Q: What does DFT (r2SCAN) give for Ba3Rh2Zn (space group P2_1/c)?
A: The E above hull is 14 meV atom⁻¹, the cohesive energy (E_coh) is 3.38 eV per atom, the electronic density of states at the Fermi level N(EF) is 0.33 per eV per atom, the bare Sommerfeld coefficient is 4.74 mJ/(mol K²) and the density is 6.04 g cm⁻³.

Q: What does DFT (r2SCAN) give for ZnV2Te2O10 (space group P-1)?
A: The phonon entropy at 50 K is 20 J/(mol K), the phonon entropy at 100 K is 75 J/(mol K), the phonon entropy at 200 K is 192 J/(mol K), the phonon entropy at 298 K is 292 J/(mol K), the phonon entropy at 600 K is 513 J/(mol K) and the phonon entropy at 1000 K is 694 J/(mol K).

Task: estimate the r2SCAN+rVV10 result for CaMgBi2 (space group P4/nmm).
Answer: E above hull 33 meV atom⁻¹, cohesive energy (E_coh) 2.92 eV per atom, electronic density of states at the Fermi level N(EF) 0.24 per eV per atom, bare Sommerfeld coefficient 2.24 mJ/(mol K²), density 6.81 g cm⁻³ and energy of formation including the spin-orbit interaction -0.626 eV per atom

Task: estimate the DFT (r2SCAN) result for Hf2Be2Tl (space group Cmmm).
Answer: E above hull 0.0 meV atom⁻¹, cohesive energy (E_coh) 4.69 eV per atom, electronic density of states at the Fermi level N(EF) 0.42 per eV per atom, bare Sommerfeld coefficient 4.90 mJ/(mol K²), density 11.7 g cm⁻³ and energy of formation including the spin-orbit interaction -0.231 eV per atom

Q: What does PBEsol+DMFT give for VSnNbS6 (space group Cm)?
A: The coefficient of the T-linear term in the electronic heat capacity is 29.043 mJ/(mol K²).

Q: What does PBEsol+DMFT give for V2CrPd (space group Ama2)?
A: The coefficient of the T-linear term in the electronic heat capacity is 29.572 mJ/(mol K²).

Q: What does r2SCAN+rVV10 give for amorphous Si50B22Mg18Al10 oxynitride with 20% N (remark: a learned potential made the glass)?
A: The vibrational entropy at 300 K is 1.60 k_B per atom and the phonon zero-point energy is 105 meV atom⁻¹.

Task: estimate the DFT (r2SCAN) result for LaRh2Bi2 (space group P2_1/m).
Answer: E above hull 13 meV atom⁻¹, cohesive energy (E_coh) 4.48 eV per atom, electronic density of states at the Fermi level N(EF) 0.64 per eV per atom, bare Sommerfeld coefficient 7.50 mJ/(mol K²), density 10.67 g cm⁻³ and energy of formation including the spin-orbit interaction -0.550 eV per atom

Q: What does r2SCAN+rVV10 give for CrV2Se2S4 (space group Pc)?
A: The phonon entropy at 50 K is 14.4 J/(mol K), the phonon entropy at 100 K is 57.6 J/(mol K), the phonon entropy at 200 K is 153.0 J/(mol K), the phonon entropy at 298 K is 227.7 J/(mol K), the phonon entropy at 600 K is 374.4 J/(mol K) and the phonon entropy at 1000 K is 486.9 J/(mol K).

Task: estimate the PBEsol+DMFT result for Ge2NiH6 (space group P-3m1).
Answer: coefficient of the T-linear term in the electronic heat capacity 5.391 mJ/(mol K²)

Q: What does DFT (r2SCAN) give for SrMnNiGe2 (space group I-4m2)?
A: The E above hull is 39 meV atom⁻¹, the cohesive energy (E_coh) is 3.97 eV per atom, the electronic density of states at the Fermi level N(EF) is 0.44 per eV per atom, the bare Sommerfeld coefficient is 5.15 mJ/(mol K²) and the density is 6.13 g cm⁻³.

Task: estimate the PBEsol+DMFT result for Cd2HfAlPd4 (space group P4/mmm) (1/1 superlattice).
Answer: coefficient of the T-linear term in the electronic heat capacity 8.640 mJ/(mol K²)

Task: estimate the r2SCAN+rVV10 result for Y3ScSb2 (space group Immm).
Answer: E above hull 32 meV atom⁻¹, cohesive energy (E_coh) 4.79 eV per atom, electronic density of states at the Fermi level N(EF) 0.89 per eV per atom, bare Sommerfeld coefficient 12.66 mJ/(mol K²), density 5.73 g cm⁻³ and energy of formation including the spin-orbit interaction -0.979 eV per atom

Q: What does PBEsol+DMFT give for Ba4Co (space group Pm-3m)?
A: The coefficient of the T-linear term in the electronic heat capacity is 28.195 mJ/(mol K²).

Task: estimate the DFT (r2SCAN) result for amorphous Ni61Ta29Si10 (remark: a learned potential made the glass).
Answer: density of states N(EF) 0.69 per eV per atom and Sommerfeld parameter γ without mass enhancement 1.9 ×10⁻⁴ k_B/K per atom

Task: estimate the DFT (r2SCAN) result for Au2Ge (space group Pbcn).
Answer: E above hull 129 meV atom⁻¹, cohesive energy (E_coh) 3.45 eV per atom, electronic density of states at the Fermi level N(EF) 0.33 per eV per atom, bare Sommerfeld coefficient 2.34 mJ/(mol K²), density 13.67 g cm⁻³ and energy of formation including the spin-orbit interaction 0.126 eV per atom

Q: What does DFT (LDA) give for magnesium boron nitride (Mg3BN3) (space group P4/mmm)?
A: The 298.15 K entropy is 104.58 J/(mol K).

Task: estimate the PBEsol+DMFT at 600 K with a fixed double counting result for Hf5TiC6 (space group C2/m).
Answer: smaller of the magnetic-ion shares of the valence and conduction band edge states in DMFT, taken as 0 when no gap exists or a wide band sets it 0.00 % and electronic heat capacity coefficient by DMFT 4.13 mJ/(mol K²)

Q: What does DFT (r2SCAN) give for Ag2SnSe2 (space group R-3m)?
A: The E above hull is 89 meV atom⁻¹, the cohesive energy (E_coh) is 2.99 eV per atom, the electronic density of states at the Fermi level N(EF) is 0.09 per eV per atom, the bare Sommerfeld coefficient is 1.10 mJ/(mol K²), the density is 7.15 g cm⁻³ and the energy of formation including the spin-orbit interaction is -0.177 eV per atom.

Q: What does DFT (r2SCAN) give for TiB (space group Pnma)?
A: The Cp(300 K) is 36.2 J/(mol K), the gravimetric heat capacity (T = 300 K) is 0.617 kJ/(kg K) and the electronic specific heat Cel is 0.6 J/(mol K).

Q: What does DFT (r2SCAN) give for Be3P2 (space group P42/nmc)?
A: The phonon entropy at 50 K is 2.0 J/(mol K), the phonon entropy at 100 K is 13.0 J/(mol K), the phonon entropy at 200 K is 47.5 J/(mol K), the phonon entropy at 298 K is 80.5 J/(mol K), the phonon entropy at 600 K is 155.0 J/(mol K) and the phonon entropy at 1000 K is 215.5 J/(mol K).

Task: estimate the DFT (r2SCAN) result for Ta14WIr (space group Cmmm).
Answer: E above hull 23 meV atom⁻¹, cohesive energy (E_coh) 8.04 eV per atom, electronic density of states at the Fermi level N(EF) 0.88 per eV per atom, bare Sommerfeld coefficient 33.1 mJ/(mol K²), density 17.21 g cm⁻³ and energy of formation including the spin-orbit interaction -0.137 eV per atom

Q: What does DFT (r2SCAN) give for Fe3Ga?
A: The relative formation volume ΔVf/V_elements is -11.40 %, the enthalpy of formation is -48.76 kJ/mol, the signed distance to the convex hull of competing phases (negative if stable) is -28.80 kJ/mol, the elastic modulus is 162.400 GPa, the bulk modulus is 172.6 GPa and the rigidity modulus is 60.5 GPa.

Q: What does DFT (r2SCAN) give for AuCr2Se4 (space group Fd-3m)?
A: The E above hull is 25 meV atom⁻¹, the cohesive energy (E_coh) is 3.54 eV per atom, the electronic density of states at the Fermi level N(EF) is 0.38 per eV per atom, the bare Sommerfeld coefficient is 6.23 mJ/(mol K²), the density is 6.82 g cm⁻³ and the energy of formation including the spin-orbit interaction is -0.607 eV per atom.